Simulation summary

We ran PBEsol+DMFT on the Mo-Ni-Ag-Al compound MoNiAg2Al6 (Amm2, No. 38) (-3% uniaxial strain along [100], other dimensions held) and found that its linear specific heat coefficient γ is 7.93 mJ/(mol K²).
We ran r2SCAN on B2 MnZn (Pm-3m) and found that its convex hull distance ΔE_hull is 0.0 meV/atom, its cohesive energy (E_coh) is 2.46 eV per atom, its total DOS at the Fermi energy is 0.38 per eV per atom, its bare electronic specific heat coefficient γ is 1.76 mJ/(mol K²) and its volumetric mass density is 7.09 g/cc.
We ran r2SCAN on CoGaSn (C2/m) and found that its convex hull distance ΔE_hull is 159 meV/atom, its cohesive energy (E_coh) is 3.58 eV per atom, its total DOS at the Fermi energy is 0.35 per eV per atom, its bare electronic specific heat coefficient γ is 2.49 mJ/(mol K²), its volumetric mass density is 8.43 g/cc and its spin-orbit-corrected formation energy per atom is 0.035 eV per atom.
We ran r2SCAN on rock-salt gallium(II) telluride (GaTe) (Fm-3m, No. 225) and found that its convex hull distance ΔE_hull is 229 meV/atom, its cohesive energy (E_coh) is 2.77 eV per atom, its total DOS at the Fermi energy is 0.37 per eV per atom, its bare electronic specific heat coefficient γ is 1.76 mJ/(mol K²), its volumetric mass density is 6.52 g/cc and its spin-orbit-corrected formation energy per atom is -0.211 eV per atom. When GaTe (C2/m) is measured, the formation enthalpy is -78.8 kJ/mol (298 K, calorimetry). When GaTe (monoclinic, C2/m) is measured, the density is 5.44 g/cm³.